Calculated properties

Calculations on ordered ScZr0.5Ti0.5P2 in P2/m with DFT-r2SCAN yield a ΔE_hull of 48 meV atom⁻¹, a crystal binding energy relative to isolated atoms of 5.52 eV per atom, an electronic density of states at the Fermi level N(E_F) of 0.47 per eV per atom, an unenhanced Sommerfeld coefficient γ of 4.48 mJ/(mol K²) and a crystallographic density D_x of 4.11 g/cm^3.
Calculations on Sc2CoSb in P21/m with DFT-r2SCAN yield a ΔE_hull of 117 meV atom⁻¹, a crystal binding energy relative to isolated atoms of 4.44 eV per atom, an electronic density of states at the Fermi level N(E_F) of 0.05 per eV per atom, an unenhanced Sommerfeld coefficient γ of 0.52 mJ/(mol K²), a crystallographic density D_x of 5.66 g/cm^3 and a ΔH_f (incl. SOC) of -0.612 eV per atom.
With DFT-r2SCAN, we obtain for BaIn2Sn9 in R-3m a ΔE_hull of 215 meV atom⁻¹, a crystal binding energy relative to isolated atoms of 2.99 eV per atom, an electronic density of states at the Fermi level N(E_F) of 0.51 per eV per atom, an unenhanced Sommerfeld coefficient γ of 14.5 mJ/(mol K²), a crystallographic density D_x of 6.48 g/cm^3 and a ΔH_f (incl. SOC) of 0.024 eV per atom.
With DFT-r2SCAN, we obtain for Sr2Cu3Ga5 in P-4m2 a ΔE_hull of 77 meV atom⁻¹, a crystal binding energy relative to isolated atoms of 3.28 eV per atom, an electronic density of states at the Fermi level N(E_F) of 0.33 per eV per atom, an unenhanced Sommerfeld coefficient γ of 7.9 mJ/(mol K²) and a crystallographic density D_x of 6.13 g/cm^3.
Calculations on Ca4GaP in P4/mmm with DFT-r2SCAN yield a ΔE_hull of 40 meV atom⁻¹, a crystal binding energy relative to isolated atoms of 3.16 eV per atom, an electronic density of states at the Fermi level N(E_F) of 0.30 per eV per atom, an unenhanced Sommerfeld coefficient γ of 4.26 mJ/(mol K²) and a crystallographic density D_x of 2.43 g/cm^3.
Calculations on La2Ga3 in Cmcm with DFT-r2SCAN yield a ΔE_hull of 0.0 meV atom⁻¹, a crystal binding energy relative to isolated atoms of 4.04 eV per atom, an electronic density of states at the Fermi level N(E_F) of 0.47 per eV per atom, an unenhanced Sommerfeld coefficient γ of 5.50 mJ/(mol K²) and a crystallographic density D_x of 6.31 g/cm^3.
With DFT-r2SCAN, we obtain for Zr5Fe6Al in Immm a ΔE_hull of 196 meV atom⁻¹, a crystal binding energy relative to isolated atoms of 5.06 eV per atom, an electronic density of states at the Fermi level N(E_F) of 0.78 per eV per atom, an unenhanced Sommerfeld coefficient γ of 22.2 mJ/(mol K²) and a crystallographic density D_x of 6.92 g/cm^3.
With DFT-r2SCAN, we obtain for Hf2TiCo2Pd2As4 in Pm a ΔE_hull of 64 meV atom⁻¹, a crystal binding energy relative to isolated atoms of 4.96 eV per atom, an electronic density of states at the Fermi level N(E_F) of 0.51 per eV per atom, an unenhanced Sommerfeld coefficient γ of 13.3 mJ/(mol K²), a crystallographic density D_x of 9.59 g/cm^3 and a ΔH_f (incl. SOC) of -0.727 eV per atom.
With DFT-r2SCAN, we obtain for Ca4Au3Al in Pmm2 a ΔE_hull of 58 meV atom⁻¹, a crystal binding energy relative to isolated atoms of 3.46 eV per atom, an electronic density of states at the Fermi level N(E_F) of 0.64 per eV per atom, an unenhanced Sommerfeld coefficient γ of 12.00 mJ/(mol K²), a crystallographic density D_x of 6.24 g/cm^3 and a ΔH_f (incl. SOC) of -0.703 eV per atom.
With DFT-r2SCAN, we obtain for Zr4PdZn in P4/mmm a ΔE_hull of 0.0 meV atom⁻¹, a crystal binding energy relative to isolated atoms of 5.08 eV per atom, an electronic density of states at the Fermi level N(E_F) of 0.66 per eV per atom, an unenhanced Sommerfeld coefficient γ of 9.42 mJ/(mol K²) and a crystallographic density D_x of 7.37 g/cm^3.
Calculations on ZrNi4Ga in F-43m with DFT-r2SCAN yield a ΔE_hull of 36 meV atom⁻¹, a crystal binding energy relative to isolated atoms of 4.93 eV per atom, an electronic density of states at the Fermi level N(E_F) of 0.81 per eV per atom, an unenhanced Sommerfeld coefficient γ of 11.40 mJ/(mol K²) and a crystallographic density D_x of 8.62 g/cm^3.
Calculations on La4Ir3Ga in Pmm2 with DFT-r2SCAN yield a ΔE_hull of 47 meV atom⁻¹, a crystal binding energy relative to isolated atoms of 5.74 eV per atom, an electronic density of states at the Fermi level N(E_F) of 0.51 per eV per atom, an unenhanced Sommerfeld coefficient γ of 9.68 mJ/(mol K²), a crystallographic density D_x of 10 g/cm^3 and a ΔH_f (incl. SOC) of -0.729 eV per atom.